[DFT-PBEsol] ZrTiCo6Al4 [I4/mmm]: unit-cell volume = 295.3 Å³, number of atoms in the cell = 24
[DFT (r2SCAN)] CuGe₃ [P3̄m1]: unit-cell volume = 959.0 Å³, number of atoms in the cell = 48, volume per atom = 19.98 Å³
[DFT-PBEsol] BeSeTe₂Zn₂ [P3m1]: unit-cell volume (6 atoms) = 144.2 Å³
[PET-OMat-S (machine-learned potential)] CaMgHfGe2 [Cmmm]: unit-cell volume (20 atoms) = 418.5 Å³, volume per atom = 20.92 Å³
[SevenNet-l3i5 (machine-learned potential)] CdZn2O3 [I4/mmm]: unit-cell volume (Z = 2) = 138.4 Å³
[DFT (r2SCAN)] SnYZr [I4/mmm]: unit-cell volume = 316.4 Å³, number of formula units Z = 4
[DFT (r2SCAN)] BaLi2Si [P63/mmc]: unit-cell volume (Z = 2) = 194.7 Å³, volume per atom = 24.34 Å³
[hybrid DFT (HSE06)] As₃CuHf₂ [P4̄m2]: unit-cell volume (6 atoms) = 108.4 Å³